Computed values

When LaGe3 [R-3m] is calculated with r2SCAN, the G-modulus is 34 GPa and the Young's modulus is 88 GPa.
We ran r2SCAN on MgAg2Al [Fm-3m] and found that its G-modulus is 38.8 GPa, its Young's modulus is 102 GPa, its Poisson ratio is 0.31, its D_calc is 6.58 g/cc, its bulk modulus is 91.9 GPa and its universal anisotropy index A^U is 2.8.
When YCu8 [Immm] is calculated with r2SCAN, the G-modulus is 46 GPa and the Young's modulus is 123 GPa.
We ran r2SCAN on CrMnPt2 [Pmmm] and found that its G-modulus is 105 GPa, its Young's modulus is 265 GPa, its Poisson ratio is 0.26, its D_calc is 14.2 g/cc, its bulk modulus is 187 GPa and its universal anisotropy index A^U is 0.39.